Simulation summary

When Ce3CI5 (space group P-1) is calculated with r2SCAN+U, the unit cell volume (Z = 2) is 688.9 Å³.